Simulation summary

| Crystal | Symmetry | Functional | Two-signed Seebeck coefficient at 600 K [μV/K] |
|---|---|---|---|
| HfTe | P-6m2 | Boltzmann transport in two models of scattering (r2SCAN's bands fitted to HSE06's, with spin-orbit coupling) | 0.0 |